Computed values

CoZnGe4 (I4/mcm) by PBE → cell volume V 391.4 Å³, number of atoms in the cell 24, volume per atom 16.31 Å³
Ca5Ga4Al intermetallic (No. 123) by r2SCAN → unit-cell volume 245.1 Å³, number of formula units Z 1
germanium monoarsenide (No. 64) by r2SCAN → unit cell volume 1368 Å³, number of atoms in the cell 48
CdHg3TeSe3 (Cm) by PET-OMat-S (machine-learned potential) → unit-cell volume (16 atoms) 513.6 Å³
niobium digermanide (No. 70) by PET-OMat-S (machine-learned potential) → unit cell volume (24 atoms) 397.3 Å³
Cu3Si2 (R-3m) by PET-OMAD-S (machine-learned potential) → conventional cell volume (hexagonal axes, 15 atoms) 182.9 Å³
TiNi2Cu intermetallic (No. 59) by r2SCAN → volume of the conventional unit cell (Z = 2) 94.40 Å³
Al6 As6 Ga1 Sb1 (No. 160) by PBE → cell volume (hexagonal axes, Z = 3) 1028 Å³, volume per atom 24.48 Å³